Computed values

Au2Ga2S3Te (space group C2) / MACE-MPA-0 (machine-learned potential) / unit-cell volume 391.6 Å³ / number of formula units Z 2 / volume per atom 24.47 Å³
SnPdLa (space group P-6m2) / BEEF-vdW / unit-cell volume (3 atoms) 77.30 Å³ / volume per atom 25.77 Å³
MoWS4 (space group Pmmn) / PET-OMat-S+D3(BJ) (machine-learned potential) / unit-cell volume 210.9 Å³ / number of atoms in the cell 12
Co12Lu2As7 (space group P-6) / DFT-PBE / unit-cell volume (21 atoms) 278.5 Å³
Li3Au (space group Pm-3m) / DFT-r2SCAN / unit-cell volume 61.59 Å³ / number of formula units Z 1
InMgCa2O (space group P4/mmm) / DFT (LDA) / unit-cell volume (Z = 1) 97.45 Å³ / volume per atom 19.49 Å³
ilmenite-type calcium tin oxide / vdW-DF / unit-cell volume (hexagonal axes) 434.6 Å³ / number of atoms in the cell 30
PdSr3Ba (space group Pm-3m) / DFT-r2SCAN / unit-cell volume (Z = 1) 233.1 Å³
As4O2Se3S (space group Cm) / rev-vdW-DF2 / unit-cell volume 408.1 Å³ / number of atoms in the cell 20
BeMgH4 (space group Cmcm) / DFT-r2SCAN / unit-cell volume 213.1 Å³ / number of formula units Z 4
Tl8USe6 (space group R-3) / r2SCAN+rVV10 / unit-cell volume (hexagonal axes) 1421 Å³ / number of atoms in the cell 45 / volume per atom 31.58 Å³
LaLuNb2O8 (space group I-4) / DFT-HSE06 / unit-cell volume 312.0 Å³ / number of atoms in the cell 24 / volume per atom 13.00 Å³
Si3GeN4O2 (space group P1) / SevenNet-0 (machine-learned potential) / unit-cell volume 126.4 Å³ / number of atoms in the cell 10
In2AlAs2Sb (space group P3m1) / MACE-MPA-0 (machine-learned potential) / unit-cell volume 176.1 Å³ / number of formula units Z 1 / volume per atom 29.35 Å³
Ir2NiPtCu6 (space group Pm) / PET-OMat-S (machine-learned potential) / unit-cell volume 128.5 Å³ / number of formula units Z 1
Lu2BiSbO6 (space group R3) / DFT-r2SCAN / unit-cell volume (hexagonal axes, Z = 3) 501.2 Å³ / volume per atom 16.71 Å³